DFT results

Fe-Ni-Pt compound Fe4Ni15Pt (P4/mmm) by r2SCAN meta-GGA -> density of states at the Fermi level with spin-orbit coupling 0.72 per eV per atom, cohesive energy per atom with spin-orbit coupling (SOC) 4.72 eV per atom
ordered GaAs0.25Sb0.75 (Cm) by GW (G0W0 from r²SCAN) -> calculated largest energy gap near the Fermi level 0.669 eV, calculated HOMO-LUMO energy gap ΔEHL 0.669 eV [measured: GaAs0.25Sb0.75 (alloy, F-43m): band gap = 0.68 eV (polycrystal, 300 K, optical)]
kagome LuV6Sn6 by PBEsol with spin–orbit coupling -> highest phonon energy ħω_max 39 meV
K-phase YSiO2N (C2/c), Mg substituting for Y (MgY), Wyckoff 4e, fractional coordinates (0, 0.01, 0.25), defect formation energy minimized over allowed chemical potentials by r²SCAN with HSE06 band edges (remark: further charges may be stable; By its imaginary polar vibration the perfect crystal would distort at 0 K, and these numbers are for the undistorted form) -> formation energy in the 0 charge state with the Fermi level at the valence band maximum 2.83 eV, formation energy in the -1 charge state with the Fermi level at the valence band maximum 4.35 eV
ordered CdSe0.125Te0.875 (R3m), Cl substituting for Te (ClTe) (site 5 of 7), doped with 3.57% chlorine by HSE06 hybrid DFT -> calculated largest energy gap near the Fermi level 1.006 eV, calculated HOMO-LUMO energy gap ΔEHL 0.000 eV
CuGaOS (P2_1/c) by r²SCAN with spin–orbit coupling (remark: The undoped crystal's own electrons and holes change the coefficient by 10 μV/K or more up to 10¹⁹ per cm³ at 600 K and up to 10²⁰ at 900 K, and the second set's often at heavier doping and lower temperature too. Those values, of which some even have their sign reversed, hang on the gap, and on giving electrons and holes the same relaxation time. r2SCAN usually makes a gap too narrow. HSE06 gives these bands a gap of 1.33 eV) -> Seebeck coefficient S of the undoped material at 600 K along the principal axis of lowest conductivity -160 uV/K, Seebeck coefficient S of the undoped material at 900 K along the principal axis of lowest conductivity -94 uV/K
copper nitride Cu3N (Pm-3m), Cr substituting for Cu (CrCu), doped with 8.33% chromium by HSE06 hybrid DFT (remark: doubtful: differences from other cells or methods may come from unequal k-meshes, smearings or other settings) -> largest single-site spin moment (m_max) 3.969 μB
chromium silver telluride CrAg3Te4 (Imm2) by r2SCAN meta-GGA -> magnetic moment 0.27 μB/atom